1. NaHfTaWO8 in I-4: DFT-HSE06 theoretical E_g (direct) 4.73 eV
2. SrPb2As2 in P-3m1: DFT-HSE06 theoretical E_g (direct) 0.22 eV
3. L21 Fe2TiGe: DFT-r2SCAN theoretical E_g (direct) 0.56 eV
4. Mn2As2O7 in C2/m, No. 12: r2SCAN+U theoretical E_g (direct) 2.41 eV
5. Cs3(N3)Te in Cm, No. 8: DFT-r2SCAN theoretical E_g (direct) 2.27 eV
6. BaSrScAlPo5 in Cmc21, No. 36: DFT-r2SCAN theoretical E_g (direct) 1.16 eV
7. YbTaO4 in C2/c, No. 15: DFT-HSE06 theoretical E_g (direct) 4.61 eV
8. HgPt2I6 in P21/c, No. 14, without spin polarization: r2SCAN+rVV10 theoretical E_g (direct) 1.68 eV
9. PbGa2O4 in Ama2, No. 40: DFT-HSE06 theoretical E_g (direct) 4.81 eV
10. HfTiBr4 in Pmmn, No. 59: DFT-HSE06 theoretical E_g (direct) 1.03 eV
11. NbSe2Br2 in C2/m, No. 12: HSE06+D3 theoretical E_g (direct) 1.64 eV, crystallographic density D_x 5.66 g/cm^3, energy above the lowest-energy combination of other phases -35 meV per atom
12. TlCuSe in P4/nmm, No. 129: DFT-HSE06 theoretical E_g (direct) 1.42 eV
13. CsCdScSe2S in Cmcm, No. 63: r2SCAN+rVV10 theoretical E_g (direct) 2.18 eV
14. ReP2O7 in P21, No. 4: DFT-r2SCAN theoretical E_g (direct) 2.13 eV
15. MnPtF6 in R-3: DFT-HSE06 theoretical E_g (direct) 3.08 eV
16. BiSb(BO3)2 in Pc, No. 7: DFT-HSE06 theoretical E_g (direct) 4.83 eV
17. MgS2 in Pa-3, No. 205: DFT-r2SCAN theoretical E_g (direct) 2.92 eV
18. RbFeSe2 in I-4m2, No. 119: DFT-HSE06 theoretical E_g (direct) 1.88 eV
19. Rb2Np3O10 in I4/mmm, No. 139: DFT-r2SCAN theoretical E_g (direct) 0.83 eV
20. cubic perovskite CsGeBr3: DFT-HSE06 theoretical E_g (direct) 1.02 eV
21. CaB3C4N in Pmm2, No. 25: DFT-HSE06 theoretical E_g (direct) 1.63 eV, crystallographic density D_x 2.15 g/cm^3
22. cubic Na3PSe4 in I-43m: DFT-HSE06 theoretical E_g (direct) 2.16 eV, crystallographic density D_x 3.50 g/cm^3, energy above the lowest-energy combination of other phases -18 meV per atom
23. CsNbMoO6 in Ima2, No. 46: DFT-HSE06 theoretical E_g (direct) 4.09 eV
24. TeBr2 in P21/c, No. 14: DFT-HSE06 theoretical E_g (direct) 1.74 eV
25. Ba2AcTaO6 in C2/m: DFT-HSE06 theoretical E_g (direct) 5.24 eV
26. GeNCl in Pmn21, No. 31: r2SCAN+D4 theoretical E_g (direct) 3.05 eV
27. (POBr3)(P4O9) in Cm: r2SCAN+D4 theoretical E_g (direct) 4.17 eV
28. NbTeBr3 in P2/c, No. 13: DFT-HSE06 theoretical E_g (direct) 1.66 eV
29. Sr4SnS5 in Imm2, No. 44: DFT-HSE06 theoretical E_g (direct) 1.21 eV, crystallographic density D_x 3.85 g/cm^3, energy above the lowest-energy combination of other phases 22 meV per atom
30. Zn(OH)2·H2O in P21, No. 4: r2SCAN+rVV10 theoretical E_g (direct) 3.49 eV
31. Th2N2S in P-3m1: DFT-HSE06 theoretical E_g (direct) 2.59 eV, crystallographic density D_x 9.07 g/cm^3, energy above the lowest-energy combination of other phases -295 meV per atom [expt.: density 9.04 g/cm³ (Ce2O2S type, X-ray density, X-ray diffraction)]
32. Pb2ZnF6 in R-3, No. 148: DFT-HSE06 theoretical E_g (direct) 6.05 eV